DFT results

r2SCAN+U run on Magnéli phase V₅O₉ finished: volume-normalised absorption cross-section of a small spherical particle in water over 400–700 nm = 8.9 μm²/μm³, volume-normalised absorption cross-section of a small spherical particle in water over 700–1350 nm = 9.8 μm²/μm³